melilite-type Ba2MgGe2O7 by r2SCAN meta-GGA => constant-volume specific heat capacity at 298 K 0.414 J g⁻¹ K⁻¹
ordered AgInSe1.5S0.5 (C2) by r2SCAN+rVV10 => constant-volume specific heat capacity at 298 K 0.266 J g⁻¹ K⁻¹
Rb2MnBr4 (I4/mmm) by r2SCAN+U+rVV10 => constant-volume specific heat capacity at 298 K 0.314 J g⁻¹ K⁻¹
CsIO3 (Pmn21) by r2SCAN meta-GGA => constant-volume specific heat capacity at 298 K 0.334 J g⁻¹ K⁻¹
SrCa5Se6 (C2/m) by r2SCAN+rVV10 => constant-volume specific heat capacity at 298 K 0.375 J g⁻¹ K⁻¹
BaNdCuO2(BO3) (P4bm) by r2SCAN meta-GGA => constant-volume specific heat capacity at 298 K 0.388 J g⁻¹ K⁻¹
NaTlF4 (P3121) by r2SCAN meta-GGA => constant-volume specific heat capacity at 298 K 0.439 J g⁻¹ K⁻¹
MgFeCrO4 (P4122) by r2SCAN+U => constant-volume specific heat capacity at 298 K 0.653 J g⁻¹ K⁻¹
K2(H6TeO6)(SeO4) (C2/c) by r2SCAN meta-GGA => constant-volume specific heat capacity at 298 K 0.657 J g⁻¹ K⁻¹
Ba2Ag2NpS5 (C2/m) by r2SCAN+rVV10 => constant-volume specific heat capacity at 298 K 0.265 J g⁻¹ K⁻¹
RbAuO (I4/mmm) by r2SCAN meta-GGA => constant-volume specific heat capacity at 298 K 0.223 J g⁻¹ K⁻¹
ordered Cs0.5Rb1.5Se (Pmc21) by r2SCAN+rVV10 => constant-volume specific heat capacity at 298 K 0.270 J g⁻¹ K⁻¹
HfTiSi2O8 (I-4m2) by r2SCAN meta-GGA => constant-volume specific heat capacity at 298 K 0.483 J g⁻¹ K⁻¹
CuAlF6 (R-3) by r2SCAN meta-GGA => constant-volume specific heat capacity at 298 K 0.761 J g⁻¹ K⁻¹
Mg30ZnFeO32 (P4/mmm) by r2SCAN+U => constant-volume specific heat capacity at 298 K 0.868 J g⁻¹ K⁻¹
Ge3SiO8 (P3221) by r2SCAN meta-GGA => constant-volume specific heat capacity at 298 K 0.535 J g⁻¹ K⁻¹
ordered BaSe0.2S0.8 (Immm) by r2SCAN+rVV10 => constant-volume specific heat capacity at 298 K 0.269 J g⁻¹ K⁻¹
Ta2FePtSn2 (I-42d) by r2SCAN meta-GGA => constant-volume specific heat capacity at 298 K 0.166 J g⁻¹ K⁻¹
BaPH (R3m) by r2SCAN meta-GGA => constant-volume specific heat capacity at 298 K 0.348 J g⁻¹ K⁻¹
Sc2GeO5 (C2/c) by r2SCAN meta-GGA => constant-volume specific heat capacity at 298 K 0.601 J g⁻¹ K⁻¹
sphalerite (ZnS) by r2SCAN meta-GGA => constant-volume specific heat capacity at 298 K 0.461 J g⁻¹ K⁻¹